When CdI2-type SnSe2 is calculated with r2SCAN+D3(BJ), the conventional cell volume (3 atoms) is 78.93 Å³ and the volume per atom is 26.31 Å³.
When CsSn (I41/acd) is calculated with r²SCAN, the conventional cell volume is 3014 Å³ and the number of atoms in the cell is 64.
We ran r2SCAN+rVV10 on monoclinic CoAgTe4 (No. 10) and found that its conventional cell volume (Z = 1) is 150.3 Å³ and its volume per atom is 25.04 Å³.
When tetragonal HfVAg (No. 129) is calculated with r²SCAN, the conventional cell volume is 103.7 Å³ and the number of atoms in the cell is 6.
When orthorhombic Cd2SeS (No. 65) is calculated with r²SCAN, the conventional cell volume is 455.0 Å³ and the number of formula units Z is 4.
We ran r²SCAN on orthorhombic Gd2Mg2O5 (No. 63) and found that its conventional cell volume (Z = 4) is 446.4 Å³ and its volume per atom is 12.40 Å³.
We ran r²SCAN on Co (Fm-3m) and found that its conventional cell volume (4 atoms) is 43.31 Å³.
We ran PBE on hexagonal BaAgP (No. 194) and found that its conventional cell volume is 158.8 Å³ and its number of atoms in the cell is 6.
We ran LDA on Al2NP (Pmn21) and found that its conventional cell volume is 114.2 Å³ and its number of atoms in the cell is 8.
We ran OFR2 on cubic Cr23C6 (No. 225) and found that its conventional cell volume is 1147 Å³, its number of formula units Z is 4 and its volume per atom is 9.890 Å³.
We ran LAK on tetragonal HfTi3NbN5 (No. 107) and found that its conventional cell volume is 210.5 Å³ and its number of atoms in the cell is 20.
When Cu2MgSiSe2S2 (C2) is calculated with r2SCAN+rVV10, the conventional cell volume (16 atoms) is 319.2 Å³.